DFT results

[r2SCAN+U] AgCrF5 (Pmmm): volume of the conventional unit cell (7 atoms) = 97.65 Å³
[HSE06] Hf3ZrV4C6N2 (Pm): volume of the unit cell = 166.7 Å³, number of atoms in the cell = 16, volume per atom = 10.42 Å³
[MACE-MPA-0 (machine-learned potential)] intermetallic Mo2PtAu (Cmmm): cell volume = 127.7 Å³, number of formula units Z = 2
[MACE-MPA-0 (machine-learned potential)] RbSe4I (F-43m): volume of the unit cell = 1260 Å³, number of formula units Z = 4
[r2SCAN+U] copper iron aluminum oxide CuFeAlO4 (P2_1): unit cell volume (Z = 4) = 277.8 Å³
[PBEsol] WMoCSi (P3m1): conventional cell volume = 49.44 Å³, number of formula units Z = 1
[r²SCAN] tantalum niobium phosphide TaNbP2 (P3m1): volume of the conventional unit cell = 157.8 Å³, number of atoms in the cell = 8
[r2SCAN+U] Ruddlesden-Popper Sr3Mn2O7: volume of the unit cell (24 atoms) = 289.2 Å³
[r2SCAN+rVV10] spinel MgRh2O4 (Fd-3m): cell volume = 619.4 Å³, number of formula units Z = 8
[EAM (force field)] intermetallic TaCu (Cmcm) (remark: doubtful: it relaxed to a cell whose proportions differ from the given one's by over 8%): volume of the conventional unit cell = 114.4 Å³, number of atoms in the cell = 8, volume per atom = 14.29 Å³
[HSE06] corundum-type In2O3 (R-3c): volume of the unit cell (hexagonal axes) = 382.1 Å³, number of atoms in the cell = 30
[LDA] tin telluride SnTe3 (P4/mmm): unit cell volume (Z = 1) = 124.0 Å³, volume per atom = 31.01 Å³